First-principles data

A15 Ta3Ge, (111) face
functional: r2SCAN meta-GGA
work function: 3.97 eV